{"formula": "IrMn4Pt3Sn4", "sg": "P-43m, No. 215", "xc": "r2SCAN meta-GGA", "remark": "another spin order may be lower", "magnetic moment [μB per formula unit]": 15.69}
{"formula": "Fe4Pt", "sg": "R-3m", "xc": "DFT (PBE)", "total spin moment [μB per formula unit]": 11.33}
{"formula": "Ba5H2O6", "sg": "P-3m1, No. 164", "xc": "HSE06+D3", "total magnetization per formula unit [μ_B]": 0.00}
{"formula": "Hg2BO3", "sg": "C2", "xc": "r2SCAN+rVV10", "net magnetic moment [μB/formula unit]": 0.00}